Simulation summary

With r2SCAN, we obtain for La6CoNiSn2 [I4/mmm] a theoretical electronic band gap Eg with SOC included of 0.00 eV.